Compound  Space group  Functional  Remark  Result
MoLiO2  Fd-3m  r2SCAN+U+rVV10  -  volume of the conventional unit cell (64 atoms) 644.5 Å³
Na3KH2O2Cl2  Pm  DFT-r2SCAN  -  unit cell volume 164.0 Å³; number of formula units Z 1
GaCaN  P4/nmm  r2SCAN+rVV10  -  volume of the conventional unit cell (6 atoms) 94.08 Å³
Nb17O47  P2/m  DFT-PBEsol  -  volume of the conventional unit cell (64 atoms) 921.5 Å³; volume per atom 14.40 Å³
lawrencite (FeCl2)  R-3m  DFT-PBE  -  unit cell volume (hexagonal axes) 222.0 Å³; number of formula units Z 3
Ti2Hf2O  P-3m1  LAK  -  unit-cell volume (Z = 1) 84.97 Å³
Rb3SbBr6  Fm-3m  DFT-PBEsol  -  cell volume V (Z = 4) 1682 Å³
AuYO2  R-3m  DFT-r2SCAN  -  unit cell volume (hexagonal axes) 198.0 Å³; number of formula units Z 3
Ni2FeMn  Pmmm  PET-OMat-S (machine-learned potential)  not the ground state; doubtful: it relaxed to a cell whose proportions differ from the given one's by over 8%  unit cell volume (4 atoms) 46.87 Å³
BiSbTe3  Cm  PBE+D3(BJ)  -  conventional cell volume 636.1 Å³; number of atoms in the cell 20
NbMoN2  P-6m2  PET-OMat-S (machine-learned potential)  -  volume of the conventional unit cell (Z = 1) 41.87 Å³
Ti3GeN  Cmcm  DFT-r2SCAN  -  cell volume V 267.2 Å³; number of atoms in the cell 20